Formula	Symmetry	Method	Result
V<sub>3</sub>CS<sub>2</sub>	R-3m	DFT (r2SCAN)	volume of the unit cell (hexagonal axes, Z = 3) 225.4 Å³
HgZn<sub>3</sub>Se<sub>2</sub>Te<sub>2</sub>	Pmm2	Stillinger-Weber (force field)	cell volume 214.2 Å³; number of atoms in the cell 8
TaAl	R-3m	DFT-PBE	cell volume (hexagonal axes) 104.0 Å³; number of formula units Z 3; volume per atom 17.34 Å³
ZrTi<sub>3</sub>N<sub>4</sub>	Pmmm	DFT-PBEsol	conventional cell volume 79.92 Å³; number of formula units Z 1
Ca<sub>2</sub>Cu<sub>2</sub>PAs	P-6m2	HISS	conventional cell volume (6 atoms) 115.7 Å³
Li<sub>2</sub>CuSi	F-43m	DFT (r2SCAN)	conventional cell volume (16 atoms) 195.5 Å³; volume per atom 12.22 Å³
La<sub>6</sub>In<sub>2</sub>GaGe	F222	PET-MAD-S 1.6 (machine-learned potential)	volume of the unit cell (40 atoms) 1187 Å³; volume per atom 29.67 Å³
tantalum(IV) oxide (TaO<sub>2</sub>)	R-3m	rVV10	cell volume V (hexagonal axes) 228.1 Å³; number of atoms in the cell 18; volume per atom 12.67 Å³